formula  space group  system  theory  remark  result
non-crystalline B0.41Zn0.3Si0.29Ox  -  -  r2SCAN+rVV10  a learned potential made the glass  mass per unit volume 2.987 g/cc; Young's modulus 52.387 GPa; average cation coordination number 3.689; average nearest-neighbor bond length 1.660 angstrom; E_form -2.428 eV atom⁻¹
SnP2O7  P21/c  -  r²SCAN  -  2p-projected electron count per O site in the occupied bands 5.0; occupied O 2p band centre relative to the VBM -2.62 eV
CdAt2  R-3m  two-dimensional crystal, 1L  r2SCAN+rVV10  -  cleaving energy 0.23 J m⁻²
rhombohedral tetraaluminium tricarbide  R-3m  H_i, defect formation energy minimized over growth conditions  r2SCAN with HSE06 band edges  -  E_f(q = +1, EF = E_VBM) 0.28 eV; E_f(q = -1, EF = E_VBM) 3.17 eV
A-lanthanum sesquioxide  -  v_La–H_i pair  r²SCAN  the host may rearrange around v_La–H_i(0)  metastable (0/-1) defect level above the top of the valence band 1.02 eV
YAcPuO6  P-31c  -  r2SCAN+U  -  6d-projected electron count per Pu site in the occupied bands 1.6; occupied Pu 6d band centre relative to the VBM -3.59 eV; 5f-projected electron count per Pu site in the occupied bands 4.7; occupied Pu 5f band centre relative to the VBM -2.07 eV; 2p-projected electron count per O site in the occupied bands 4.6; occupied O 2p band centre relative to the VBM -2.50 eV
Li3PTe4  I-43m  -  GGA-PBEsol  -  frequency of the lowest Γ-point optical mode (negative values denote imaginary frequencies) 21.07 cm⁻¹
Y4BiSe2  Cmcm  -  r2SCAN+rVV10  -  Fermi-level DOS including spin-orbit effects 0.45 per eV per atom